At the r²SCAN level, Mg3Al4C4S (P6_3/mmc, hexagonal) shows an average volume per atom of 12.3 Å³/atom. At the r²SCAN level, Ba3TiSn2O9 (P-3m1) shows a r.m.s. amplitude of thermal vibration of Ba along the c-axis at T = 298 K of 0.072 Å, a square root of the mean-square displacement (MSD) of Ba along an axis normal to c at 298 K of 0.072 Å, a r.m.s. amplitude of thermal vibration of Ti along the c-axis at T = 298 K of 0.062 Å, a square root of the mean-square displacement (MSD) of Ti along an axis normal to c at 298 K of 0.061 Å, a r.m.s. amplitude of thermal vibration of Sn along the c-axis at T = 298 K of 0.049 Å and a square root of the mean-square displacement (MSD) of Sn along an axis normal to c at 298 K of 0.050 Å. At the r²SCAN+U level, beta-FePO4 shows a P–O nearest-neighbor distance of 1.53 Å and a Fe–O nearest-neighbor distance of 1.86 Å. According to r²SCAN, Cs2HfBr5I (I4mm, tetragonal) (uniaxially strained by +1% along [110]) (remark: without LO-TO splitting) has a highest-frequency Γ mode without LO–TO splitting of 196 cm^-1. At the r²SCAN with HSE06 band edges level, HfSi2 in contact with Si(100), with interfacial Ir (remark: this method failed its lab check) shows a barrier height ΦBn of 0.32 eV and a barrier height ΦBp of 0.79 eV. According to r²SCAN, the (210) surface of Cu3N (Pm-3m) (ending in Cu over Cu2N) has a WF of 4.87 eV. Measurements on Cu3N (Pm-3m) find a work function of 5.06 eV. At the r²SCAN+U level, CoRuAsO6 (P-31c, trigonal) shows an energy above hull (E_hull) of 32 meV per atom and a crystal density of 5.89 g/cm³. According to B3LYP, SrO2 (I4/mmm) has a calculated energy band gap of 5.11 eV. At the r²SCAN+rVV10 level, LiAl7As6S2 (Pmc21) shows a modulus of rigidity of 36 GPa and an elastic modulus of 91 GPa. At the r²SCAN+rVV10 level, Sr5Sn2P6 (Pbam, orthorhombic) shows a F_vib(50 K) of 31 meV per atom, a F_vib(100 K) of 27 meV per atom, a F_vib(200 K) of 8 meV per atom, a F_vib(298 K) of -23 meV per atom, a F_vib(600 K) of -158 meV per atom and a F_vib(1000 K) of -396 meV per atom. According to r²SCAN, CaLuNi2As2 (P-3m1, trigonal) has an electron-phonon resistivity at 300 K of 17.5 μΩ cm. According to r²SCAN, Pt5CdP (P4/mmm) has a bare conduction-electron plasma energy Ep of 4.40 eV, a minimum principal-axis bare plasma energy ħω_p,min of 4.29 eV, a plasmonic figure of merit −ε′/ε″ at 633 nm of 0.03, a solar absorptance αs (opaque) of 38 %, a visible transmittance T_vis at a film thickness of 10 nm of 16 % and a mean interband ε″ (800–2500 nm) of 42.